DFT results

Task: estimate the r2SCAN result for Y7Co6Sn23 (space group P-3m1).
Answer: Fermi-level density of states 0.26 per eV per atom

Q: What does r2SCAN give for La8PdZn2 (space group C2/m, #12)?
A: The Fermi-level density of states is 0.99 per eV per atom.

Q: What does r2SCAN+rVV10 give for AgMgIn4Se8 (space group R3m, #160)?
A: The Fermi-level density of states is 0.71 per eV per atom.

Task: estimate the r2SCAN result for Ba2AuIn3Al4 (space group P-4m2, #115).
Answer: Fermi-level density of states 0.34 per eV per atom

Task: estimate the r2SCAN result for CaCuAl3 (space group I4mm, #107).
Answer: Fermi-level density of states 0.34 per eV per atom

Q: What does r2SCAN give for TaPd7 (space group I4/mmm, #139)?
A: The Fermi-level density of states is 0.33 per eV per atom.

Task: estimate the r2SCAN result for Y2ScAl (space group P4mm, #99).
Answer: Fermi-level density of states 0.72 per eV per atom

Q: What does r2SCAN give for LaFeCoC2 (space group I-4m2)?
A: The Fermi-level density of states is 0.38 per eV per atom.

Task: estimate the r2SCAN result for ordered W0.5Mo0.5B (space group I41md, #109).
Answer: Fermi-level density of states 0.30 per eV per atom

Task: estimate the r2SCAN result for Sc3TiNb3N8 (space group R-3m, #166).
Answer: Fermi-level density of states 0.23 per eV per atom

Task: estimate the r2SCAN result for Sr5Pa3O12 (space group P-62m, #189).
Answer: Fermi-level density of states 0.33 per eV per atom

Task: estimate the r2SCAN result for Zr4SnC3 (space group P63/mmc, #194).
Answer: Fermi-level density of states 0.29 per eV per atom

Task: estimate the r2SCAN result for Ni6Cu5Ge (space group Immm, #71).
Answer: Fermi-level density of states 0.57 per eV per atom

Q: What does r2SCAN give for CaPtGe (space group P21/c, #14)?
A: The Fermi-level density of states is 0.20 per eV per atom.

Task: estimate the r2SCAN result for YZrRu (space group P-62m, #189).
Answer: Fermi-level density of states 1.11 per eV per atom

Task: estimate the r2SCAN result for MgAg7In4 (space group P-1).
Answer: Fermi-level density of states 0.23 per eV per atom

Q: What does r2SCAN give for MgGa2Al (space group P4/mmm)?
A: The Fermi-level density of states is 0.34 per eV per atom.

Q: What does r2SCAN give for Au5Zn4Bi (space group P4/mmm)?
A: The Fermi-level density of states is 0.25 per eV per atom.

Task: estimate the r2SCAN result for BaNiGa6 (space group P4/mmm, #123).
Answer: Fermi-level density of states 0.26 per eV per atom

Q: What does r2SCAN give for CaNi5Sn3 (space group Cmcm, #63)?
A: The Fermi-level density of states is 0.58 per eV per atom.

Task: estimate the r2SCAN result for Au2TiSn (space group P4/mmm, #123).
Answer: Fermi-level density of states 0.46 per eV per atom

Task: estimate the r2SCAN result for ScGe (space group Pnma, #62).
Answer: Fermi-level density of states 0.42 per eV per atom

Q: What does r2SCAN give for YMg2Al (space group P4/mmm)?
A: The Fermi-level density of states is 0.49 per eV per atom.

Q: What does r2SCAN+rVV10 give for BaRuSnP (space group P4/nmm, #129)?
A: The Fermi-level density of states is 0.34 per eV per atom.

Q: What does r2SCAN give for Mo3Fe2N (space group P4132, #213)?
A: The Fermi-level density of states is 0.68 per eV per atom.

Task: estimate the r2SCAN result for ZrP2 (space group P4/nmm).
Answer: Fermi-level density of states 0.32 per eV per atom

Task: estimate the r2SCAN+rVV10 result for Y6CuBr10 (space group P-1, #2).
Answer: Fermi-level density of states 0.34 per eV per atom

Task: estimate the r2SCAN result for Y5Te (space group P4/mmm, #123).
Answer: Fermi-level density of states 0.82 per eV per atom

Q: What does r2SCAN give for CeMgTl (space group P-62m, #189)?
A: The Fermi-level density of states is 0.065 per eV per atom.

Q: What does r2SCAN give for Sc4GaSnO (space group Cmcm, #63)?
A: The Fermi-level density of states is 0.53 per eV per atom.

Task: estimate the r2SCAN result for Y2MnGe2 (space group C2/m).
Answer: Fermi-level density of states 0.15 per eV per atom

Task: estimate the r2SCAN+rVV10 result for LaYSbTe (space group R3m).
Answer: Fermi-level density of states 0.42 per eV per atom